DFT results

With HSE06, we obtain for rock-salt ScS (space group Fm-3m) (-2.25% uniaxial strain along [001]) a lowest optical phonon at the zone centre (negative if imaginary) of 319.8 cm⁻¹.
Calculations on InLaYAl (space group F-43m) with PET-MAD-S 1.6 (machine-learned potential) yield a lowest optical phonon at the zone centre (negative if imaginary) of 108.6 cm⁻¹.
With PBEsol, we obtain for Cd₂HgS₂Se (space group Cmc2₁, No. 36) a lowest optical phonon at the zone centre (negative if imaginary) of 27.52 cm⁻¹.
With r2SCAN, we obtain for SrPd₂In (space group P6₃/mmc, No. 194) a lowest optical phonon at the zone centre (negative if imaginary) of 37.10 cm⁻¹.
With PBEsol, we obtain for CuO (space group P4₂/mmc, No. 131) (-0.8% uniaxial deformation along [100]) a lowest optical phonon at the zone centre (negative if imaginary) of 174.7 cm⁻¹.
Calculations on PF3 (space group Ama2) with r2SCAN+D3(BJ) yield a lowest optical phonon at the zone centre (negative if imaginary) of 32.39 cm⁻¹.
With PBEsol, we obtain for RbScZnBr₆ (space group P312, No. 149) a lowest optical phonon at the zone centre (negative if imaginary) of 40.58 cm⁻¹, a mean electronic relative permittivity of 3.423, a long-wavelength refractive index (mean over directions) of 1.850 and a birefringence (extraordinary less ordinary index) of -0.223.
With HSE06, we obtain for WRu₂Zn (space group Fm3̄m, No. 225) (at p = 5 GPa) a lowest optical phonon at the zone centre (negative if imaginary) of 147.0 cm⁻¹.
Calculations on B3N2P (space group I-4m2) (+1.5% uniaxial strain along [100]) with PET-OMat-S (machine-learned potential) yield a lowest optical phonon at the zone centre (negative if imaginary) of 313.1 cm⁻¹, a mean lattice thermal conductivity at 300 K of 129.8 W/(m K), a lattice thermal conductivity across the c axis at 300 K of 149.2 W/(m K), a lattice thermal conductivity along the c axis at 300 K of 91.04 W/(m K) and a mean lattice thermal conductivity at 300 K with a single isotope of each element of 141.1 W/(m K).
With PET-MAD-S 1.6 (machine-learned potential), we obtain for BaZnGa₂Al (space group I4̄m2, No. 119) (-2% uniaxial deformation along [001]) a lowest optical phonon at the zone centre (negative if imaginary) of 61.17 cm⁻¹.
Calculations on Tl₂Ga₂S₃Te (space group P3m1, No. 156) (at p = 1.5 GPa) with r2SCAN+D3(BJ) yield a lowest optical phonon at the zone centre (negative if imaginary) of 21.55 cm⁻¹.
With PBEsol, we obtain for Co₂PtPd (space group Pmmm, No. 47) a lowest optical phonon at the zone centre (negative if imaginary) of 96.01 cm⁻¹.
With PET-OMat-S+D3(BJ) (machine-learned potential), we obtain for In₂Sb₂S₃Se₃ (space group R3m, No. 160) ((0001) plane strained biaxially by +2%) a lowest optical phonon at the zone centre (negative if imaginary) of 24.04 cm⁻¹.
With MACE-MPA-0 (machine-learned potential), we obtain for L12 Pt₃Al (-0.75% uniaxial deformation along [111]) a lowest optical phonon at the zone centre (negative if imaginary) of 92.98 cm⁻¹.
With PET-OMat-S (machine-learned potential), we obtain for Cr₇Ge (space group Pm3̄, No. 200) ((001) plane strained biaxially by +1%) a lowest optical phonon at the zone centre (negative if imaginary) of 146.8 cm⁻¹.
With r2SCAN, we obtain for CdHg₃S₃Te (space group Pmn2₁, No. 31) a lowest optical phonon at the zone centre (negative if imaginary) of 17.19 cm⁻¹.
With SevenNet-l3i5+D3(BJ) (machine-learned potential), we obtain for PbCl₄ (space group I4̄2m, No. 121) a lowest optical phonon at the zone centre (negative if imaginary) of 59.24 cm⁻¹.
With PBEsol, we obtain for RuPt₅ (space group Cmmm, No. 65) a lowest optical phonon at the zone centre (negative if imaginary) of 102.8 cm⁻¹.
Calculations on Mg₄CuGa (space group I422, No. 97) ((100) plane strained biaxially by -1.5%) with PBEsol yield a lowest optical phonon at the zone centre (negative if imaginary) of 113.0 cm⁻¹.
Calculations on NiAu4 (space group I4/mmm) with PBEsol yield a lowest optical phonon at the zone centre (negative if imaginary) of 59.81 cm⁻¹.
With PBEsol, we obtain for BaSr₂O₃ (space group Immm, No. 71) a lowest optical phonon at the zone centre (negative if imaginary) of -190.8 cm⁻¹, a mean electronic relative permittivity of 4.112 and a long-wavelength refractive index (mean over directions) of 2.028.
With SevenNet-0 (machine-learned potential), we obtain for ReRh2 (space group Cmcm) (+1% biaxial strain in the (010) plane) a lowest optical phonon at the zone centre (negative if imaginary) of 39.59 cm⁻¹.
With LDA, we obtain for anti-NiAs-type NbN (-0.8% uniaxial deformation along [0001]) a lowest optical phonon at the zone centre (negative if imaginary) of 182.8 cm⁻¹.
With r2SCAN+D3(BJ), we obtain for CsMgAgS₂ (space group Cmme, No. 67) a lowest optical phonon at the zone centre (negative if imaginary) of 32.86 cm⁻¹, a mean electronic relative permittivity of 4.216 and a long-wavelength refractive index (mean over directions) of 2.053.